{"compound": "Cr₂GaSe₄", "space_group": "Fd-3m, no. 227", "method": "HSE", "calculated E_gap [eV]": 0.00}
{"compound": "C₄H₆CoN₁₄", "space_group": "P-1, no. 2", "method": "r²SCAN+rVV10", "total magnetic moment per atom [μB/atom]": 0.00}
{"compound": "stannite ZnCu₂GeS₄", "method": "HSE", "remark": "without LO-TO splitting", "highest Γ-point phonon frequency [1/cm]": 388}
{"compound": "Zn4Ta2O9", "space_group": "P-3c1", "method": "HSE", "ΔEf [eV/atom]": -2.17}
{"compound": "FeCaOTe", "space_group": "P2₁/m, no. 11", "method": "GGA-PBEsol", "total magnetic moment per atom [μB/atom]": 0.00}
{"compound": "Au₄Sr₂Ba", "space_group": "I-42d, no. 122", "method": "r²SCAN", "absolute value of the nuclear quadrupole coupling constant of strontium [MHz]": 7.45, "position of the highest-frequency peak in the strontium NQR spectrum [MHz]": 1.14}
{"compound": "Ga3AlBAs5", "space_group": "R3m", "system": "on the lattice of Ga3AlBP5", "method": "r²SCAN", "wavenumber of the lowest-lying optical phonon at the Brillouin zone centre (negative if imaginary) [1/cm]": 42.44}
{"compound": "PbGa2Te4", "space_group": "Cccm", "method": "GGA-PBEsol", "wavenumber of the lowest-lying optical phonon at the Brillouin zone centre (negative if imaginary) [1/cm]": 11.34}
{"compound": "Sn₂ZrF₈", "space_group": "C2/m, no. 12", "method": "r²SCAN+rVV10", "density of states effective mass of holes [m₀]": 5.7, "NV (300 K) [cm^-3]": 3.5e+20, "energy separation between the two highest valence bands [eV]": 0.01}
{"compound": "Cs2TaBr5Cl", "space_group": "I4mm", "method": "r²SCAN+rVV10", "cesium 5p occupation number per atom": 6.0, "occupied Cs 5p band center relative to the valence band maximum [eV]": -8.65, "tantalum 5d occupation number per atom": 3.5, "bromine 4p occupation number per atom": 5.5, "occupied Br 4p band center relative to the valence band maximum [eV]": -3.57, "chlorine 3p occupation number per atom": 5.4}
{"compound": "Co₂ZrAs₂", "space_group": "I4/mmm, no. 139", "system": "using the ZrCo₂P₂ cell parameters", "method": "r²SCAN", "total magnetic moment per atom [μB/atom]": 0.26}
{"compound": "FeH₆P₃O₁₂", "space_group": "R-3c, no. 167", "method": "r²SCAN+U", "logarithmic volume derivative of the magnetic moment": 0.01, "bulk modulus [GPa]": 40.0}
{"compound": "AgGe₂AsSe₆", "space_group": "C2/c, no. 15", "method": "r²SCAN+rVV10", "phonon cutoff frequency [1/cm]": 290, "highest zone-centre LO frequency [1/cm]": 288, "average phonon wavenumber [1/cm]": 140, "θD (from mean phonon frequency) [K]": 268, "maximum phonon gap [1/cm]": 8, "zero-point energy [meV atom⁻¹]": 26.0}
{"compound": "HgCuSI", "space_group": "Pna2₁, no. 33", "method": "r²SCAN+rVV10", "Pugh's ratio B/G": 3.08, "longitudinal elastic wave velocity (vl) [km/s]": 2.92, "transverse sound velocity [km/s]": 1.39, "mean acoustic wave velocity [km/s]": 1.56, "Debye temperature [K]": 158, "κph,min [W m⁻¹ K⁻¹]": 0.36}
{"compound": "NaO", "space_group": "P6₃/mmc, no. 194", "method": "PBEsol+D3(BJ)", "calculated smallest valence-to-conduction band gap at the same k-point [eV]": 1.982}
{"compound": "Ag₂GeTe₂Se", "space_group": "Cmc2₁, no. 36", "system": "conduction electrons", "method": "HSE06 with spin–orbit coupling", "maximum S²σ/τ at room temperature for abs(S) ≥ 100 μV/K [×10¹⁰ W/(m K² s)]": 1.2, "maximum S²σ/τ at 600 K for abs(S) ≥ 100 μV/K [×10¹⁰ W/(m K² s)]": 13}
{"compound": "CsAg(NO3)2", "space_group": "C2/m", "method": "r²SCAN", "ν of the strongest IR band [1/cm]": 1390, "absolute infrared intensity of the most intense band [km/mol]": 1409, "total integrated IR intensity [km/mol]": 3974, "maximum polar-mode LO frequency ωLO [1/cm]": 1516}
{"compound": "orthorhombic Ti₂La₂O₇", "space_group": "Cmc2₁, no. 36", "system": "neutral O vacancy (V_O), Wyckoff position 4a at (0, 0.38, 0.81), O-rich limit", "method": "r²SCAN", "defect formation energy without geometry optimisation [eV]": 6.31}
{"compound": "NiGeF6", "space_group": "P-31c", "method": "HSE", "calculated smallest valence-to-conduction band separation at the same k-point [eV]": 6.36}
{"compound": "YAuInAl4", "space_group": "P4/mmm", "method": "SevenNet-l3i5 (machine-learned potential)", "volume [Å³/atom]": 20.2}
{"compound": "Sr3CuMnO6", "space_group": "C2/c", "method": "r²SCAN+U", "G [GPa]": 63.8, "Young's modulus [GPa]": 161, "Poisson ratio (ν)": 0.26, "calculated density [g/cm³]": 5.46, "bulk modulus [GPa]": 111, "A^U": 0.28}
{"compound": "PdNi₂Mo", "space_group": "Pmmm, no. 47", "method": "r²SCAN", "unscreened Drude plasma energy [eV]": 5.43, "lowest of the three principal unscreened plasma energies [eV]": 4.47, "ħω of the lowest plasmon [eV]": 9.26, "−ε1/ε2 at 633 nm": 0.00, "solar absorptance of an opaque sample [%]": 32, "visible light transmittance of a 10 nm film [%]": 10}
{"compound": "CoIr₆Si₇", "space_group": "P4/mmm, no. 123", "method": "GGA-PBEsol", "calculated density [g/cm³]": 13.15, "mean nearest-neighbour distance [Å]": 2.541, "a [Å]": 2.811, "lattice constant c [Å]": 22.52, "d_avg (Ir site to first-shell neighbours) [Å]": 2.654}
{"compound": "InLuF₆", "space_group": "Fm-3m, no. 225", "method": "r²SCAN", "ΔE_hull [meV atom⁻¹]": 41, "E_coh [eV/atom]": 5.06, "calculated density [g/cm³]": 4.52}